Calculated properties

monoclinic LaNbSe$_4$ in P2/c, No. 13 was studied in r2SCAN, where its unit cell volume (12 atoms) equals 324.0 Å³. orthorhombic Ta$_2$Ru$_2$CN$_3$ in Pmm2, No. 25 was studied in r2SCAN, where its unit cell volume (8 atoms) equals 82.51 Å³. hexagonal MnIn$_2$TiO$_6$ in P$\bar{6}$m2, No. 187 was studied in MACE-MPA-0 (machine-learned potential), where its cell volume V equals 126.1 Å³ and its number of formula units Z equals 1. tetragonal Ti$_3$PtO in I4/mcm, No. 140 was studied in r2SCAN, where its unit-cell volume equals 271.6 Å³ and its number of atoms in the cell equals 20. cubic Sr$_2$AlSbO$_6$ in Fm$\bar{3}$m, No. 225 was studied in r2SCAN, where its conventional cell volume (Z = 4) equals 469.2 Å³. RbGe3As3 in Pnma was studied in r2SCAN+rVV10, where its unit cell volume (Z = 4) equals 730.8 Å³. Within r2SCAN+rVV10, K4Hf2(O2)F10 in C2/m is found to have a unit-cell volume (Z = 2) of 517.3 Å³. CsRb2VO4 in Pmn21 was studied in r2SCAN, where its unit-cell volume equals 371.0 Å³ and its number of formula units Z equals 2. Within PBE, monoclinic TlInBi$_2$F$_8$ in Cm, No. 8 is found to have a conventional cell volume (24 atoms) of 536.5 Å³. orthorhombic K$_2$Co$_4$AsTe$_3$ in Amm2, No. 38 was studied in r2SCAN, where its unit cell volume (20 atoms) equals 482.0 Å³. Within PBEsol, orthorhombic Ga$_4$CO$_4$ in Cmc2$_1$, No. 36 is found to have a conventional cell volume (Z = 4) of 490.8 Å³ and a volume per atom of 13.63 Å³. Within PBE, zincblende indium monoarsenide in F$\bar{4}$3m, No. 216 is found to have a unit-cell volume (Z = 4) of 237.0 Å³ and a volume per atom of 29.63 Å³. TlNiMnSe3 in P21/m was studied in r2SCAN, where its unit cell volume (12 atoms) equals 279.6 Å³. Within r2SCAN, monoclinic gadolinium aluminium borate in C2, No. 5 is found to have a unit cell volume (120 atoms) of 1088 Å³ and a volume per atom of 9.070 Å³. Within PET-OMat-S+D3(BJ) (machine-learned potential), tetragonal CaBe$_2$N$_2$ in I4/mcm, No. 140 is found to have a unit cell volume of 202.8 Å³ and a number of formula units Z of 4. tetragonal Mg$_3$TaPt$_{12}$ in P4/mmm, No. 123 was studied in r2SCAN, where its volume of the unit cell (Z = 1) equals 244.3 Å³.